According to r²SCAN+U+rVV10, KZnVCl6 (C2/c) has a convex hull distance ΔE_hull of 17 meV/atom and a calculated density of 2.64 g/cm3.
At the r²SCAN level, SrCa4Co2N4 (P4/ncc) shows a convex hull distance ΔE_hull of 0.0 meV/atom, an atomization energy per atom of 4.36 eV/atom and a calculated density of 3.48 g/cm3.
At the r²SCAN+rVV10 level, RbTlY2S4 (P-6m2, hexagonal) shows a convex hull distance ΔE_hull of 1 meV/atom, an atomization energy per atom of 4.98 eV/atom, a calculated density of 4.70 g/cm3 and a ΔE_f with SOC of -1.938 eV/atom.
At the r²SCAN+rVV10 level, C14H18Cl4 (P21/c) shows a convex hull distance ΔE_hull of 92 meV/atom, an atomization energy per atom of 4.49 eV/atom and a calculated density of 1.51 g/cm3.
According to r²SCAN+rVV10, C12H8CuN5S2 (P-1, triclinic) has a convex hull distance ΔE_hull of 280 meV/atom, an atomization energy per atom of 5.09 eV/atom and a calculated density of 1.82 g/cm3.
According to r²SCAN+rVV10, Sb2S3 (P2_1/m, monoclinic) has a convex hull distance ΔE_hull of 56 meV/atom, an atomization energy per atom of 3.23 eV/atom, a calculated density of 4.48 g/cm3 and a ΔE_f with SOC of -0.253 eV/atom. In the lab, Sb2S3 (Pnma) shows a cohesive energy of 3.12 eV per atom (heats of formation), a density of 4.6 g/cm³ (293 K) and a formation enthalpy of -35.7 kcal/mol (291 K).
According to r²SCAN, YTiSbO6 (P-31c, trigonal) has a convex hull distance ΔE_hull of 20 meV/atom, an atomization energy per atom of 6.00 eV/atom, a calculated density of 5.23 g/cm3 and a ΔE_f with SOC of -2.837 eV/atom.
At the r²SCAN+rVV10 level, RbInBr2 (P4/mmm) shows a convex hull distance ΔE_hull of 51 meV/atom, an atomization energy per atom of 2.93 eV/atom and a calculated density of 4.00 g/cm3.